Calculated properties

1. NaCuC2 [P4/mmm]: AFQMC crystal binding energy relative to isolated atoms 4.701 eV atom⁻¹
2. Hf3RuN4 [Cmmm], on the lattice of Hf3TiN4: r²SCAN DOS within ~0.2 eV of EF 0.605 states/eV per atom
3. YSc2Al6 [P6/mmm]: r²SCAN (remark: metallic, and in good metals electrons carry most of the heat) bulk modulus divided by modulus of rigidity 1.20, longitudinal sound velocity 7.42 km/s, sound velocity vT (shear mode) 4.66 km/s, mean sound speed 5.13 km/s, ΘD 572 K, κL,min 1.3 W/mK
4. GaAlO3 [Pna21]: r²SCAN (remark: signs depend on the cell's orientation) piezo constant e15 -0.57 C m⁻², piezo constant e24 0.18 C m⁻², piezo constant e31 0.03 C m⁻², piezo constant e32 0.74 C m⁻², piezo constant e33 -1.03 C m⁻²